R-3m KSmS2(10-11) on a F-43m ZnS(110) substrate; r2SCAN+rVV10; work of separation W_sep 0.317 J/m^2; shortest film–substrate distance 2.33 Å; interface dipole Δ -1.36 eV
P42/mnm MnO2(101) on a R-3 NiTiO3(0001) substrate; r2SCAN+rVV10; work of separation W_sep 1.00 J/m^2; shortest film–substrate distance 1.86 Å; interface dipole Δ 1.00 eV
I41md NbAs(103) on an I-42d ZnCN2(110) substrate; r2SCAN+rVV10 (remark: this method failed a lab check: work of separation); work of separation W_sep 0.49 J/m^2
P-3m1 Ba3MgNb2O9(10-12) on F-43m SiGe(110), fit 2; r2SCAN+rVV10; work of separation W_sep 1.48 J/m^2; shortest film–substrate distance 1.72 Å; interface dipole Δ -1.81 eV
P-3m1 Cs2PtC2(10-10) on Pnma GeS(001); r2SCAN+rVV10; work of separation W_sep 0.43 J/m^2; shortest film–substrate distance 2.48 Å; interface dipole Δ -2.79 eV
P4/nmm NaMgAs(001) on an I-42d CuGaS2(110) substrate; r2SCAN+rVV10; work of separation W_sep 0.419 J/m^2; shortest film–substrate distance 2.51 Å; interface dipole Δ -1.43 eV
P-4m2 InGaAs2(112) [zincblende (110)] on an I-42d AgInS2(110) substrate, fit 2; r2SCAN+rVV10; ideal work of separation 1.27 J/m^2; shortest cross-interface distance d_min 2.32 Å; interface dipole Δ -0.38 eV
Pm-3m HoTl(110) on a Pca21 ZrO2(110) substrate; r2SCAN+rVV10 (remark: this method failed a lab check: work of separation); work of separation W_sep 2.66 J/m^2
P3121 IrGe4(10-11) on a Fm-3m SrSe(100) substrate; r2SCAN+rVV10 (remark: this method failed a lab check: work of separation); work of separation W_sep 0.780 J/m^2
P3121 Te(10-10) on Fm-3m SrO(100); r2SCAN+rVV10; work of separation W_sep 0.444 J/m^2; shortest film–substrate distance 2.23 Å; interface dipole Δ 1.45 eV
P63/mmc Ti2AlN(0001) on a P63mc BeO(10-10) substrate; r2SCAN+rVV10 (remark: this method failed a lab check: work of separation); work of separation W_sep 1.68 J/m^2
Pnma Ca2Sn(101) on I41/a CaWO4(101); r2SCAN+rVV10; work of separation W_sep 1.28 J/m^2; shortest film–substrate distance 2.25 Å; interface dipole Δ 1.24 eV